Simulation summary

* Ag₅SeF₄ in I4/m, tetragonal: r²SCAN atomic volume 16 Å³/atom
* NbCuCs₂Te₄ in Fddd, orthorhombic: r2SCAN+rVV10 atomic volume 39 Å³/atom
* ScTlTe₂ in R-3m, rhombohedral, at 300 K: r2SCAN+rVV10 κ_ph 1.4 W/mK, lattice thermal conductivity κ_l in the absence of isotopic disorder 1.4 W/mK, lattice thermal conductivity including grain-boundary scattering (100 nm grains) 0.99 W/mK, lattice thermal diffusivity α_L 1.1 mm²/s, constant-volume heat capacity 1.30 MJ/(m³ K), heat-capacity-weighted anharmonic phonon linewidth as a percentage of frequency 3.2
* ZnSn3O7 in P-1: r²SCAN heat of formation -1.8 eV per atom
* Gd₄Se₃S₄ in C2/m, monoclinic: r2SCAN+rVV10 shifted to the HSE06 gap real part of the refractive index for E ∥ b at 589 nm 2.66, n(589 nm) at 50° from c 2.72, refractive index for 589 nm light polarised at an angle of 34° to the a-axis 2.73
* Fr₅ClF₄ in C2/m, monoclinic: HSE calculated bandgap energy 5.9 eV
* SnIn₂S in I-42d, tetragonal: GGA-PBEsol min. optical phonon freq. at Γ (imag. as negative) 36.76 cm⁻¹
* ML antimonene in contact with Mo (100): r2SCAN+rVV10 with HSE06 band edges (remark: the sheet didn't stay whole; this method failed a lab check: a barrier's change between two contacts, against spectra) n-type SBH 1.06 eV, p-type SBH 0.410 eV